PBE run on orthorhombic TiSi2O6 (C222) finished: lowest optical phonon frequency at Γ (imaginary shown as negative) = -48.42 cm^-1, mean clamped-ion dielectric constant = 2.759
PBEsol run on rhombohedral sodium azide (NaN3) (R-3m) finished: mean clamped-ion dielectric constant = 2.354, directionally averaged long-wavelength refractive index = 1.534, extraordinary minus ordinary refractive index = 0.431 [measured: electronic permittivity = 2.2, refractive index = 1.38 (in the basal plane), size of the birefringence = 0.36 (at 589 nm)]
r²SCAN, for the best-conducting or the mean polarisation run on rhombohedral Zr2AsTe2 (R-3m) finished: energy of the first plasmon for the polarisation of highest conductivity or averaged over polarisations = 18.05 eV
r²SCAN+rVV10 run on cubic vanadium phosphide (VP) (Fm-3m), (100) face finished: WF = 4.67 eV
r2SCAN run on hexagonal BeNi3Ta3B2 (P-62m) finished: theoretical density = 12.39 g/cm^3, E_coh per atom = 6.55 eV atom⁻¹, DOS at E_F = 0.555 per eV per atom
r2SCAN run on orthorhombic GaPtLa (Pnma) finished: theoretical density = 10.35 g/cm^3, formation energy with respect to competing phases = -20 meV/atom, E_coh per atom = 5.27 eV atom⁻¹, DOS at E_F = 0.50 per eV per atom
PBE run on orthorhombic Al2NiCo (110) surface (Pmm2), 6.5 Å film finished: DOS near E_F (about ±0.2 eV) = 0.994 states/eV per atom
SevenNet-0 (machine-learned potential) run on Ta3Hf2ZrSb2 (Pm) finished: lowest optical phonon frequency at Γ (imaginary shown as negative) = 65.80 cm^-1
WC+SOC run on NaCl-type lutetium nitride finished: theoretical electronic band gap = 0.00 eV [measured: band gap = 1.6 eV (rock-salt)]
r2SCAN run on monoclinic BaSbO3 (C2/m) finished: theoretical density = 6.56 g/cm^3, formation energy with respect to competing phases = 62 meV/atom, E_coh per atom = 4.83 eV atom⁻¹
PBEsol run on hexagonal Cu2Na (P6/mmm) finished: mean atomic volume = 17.4 Å³ per atom
HSE06 run on tetragonal silicon disulfide (I-42d) finished: magnetic moment per atom = 0.00 μB/atom